MoTeSe (P63mc) / r2SCAN+rVV10 / average electron effective mass: 0.59 m_e
SnO (Cmce), at 4 GPa / GLLB-SC / average electron effective mass: 0.28 m_e
InAl5As4P2 (P3m1) / SCAN / average electron effective mass: 0.39 m_e
C7H5ClN2O (P21/c) / r2SCAN+rVV10 / average electron effective mass: 6.50 m_e
Ta2FeRuAs2 (Pm) / r2SCAN / average electron effective mass: 0.34 m_e
ordered Cs0.5Na0.5H (R3m) / PBEsol+D4 / average electron effective mass: 0.40 m_e
NaAgMoCl6 (P-31c) / r2SCAN+U / average electron effective mass: 3.70 m_e
Tutton salt Rb2Zn(SO4)2·6H2O / r2SCAN / average electron effective mass: 0.52 m_e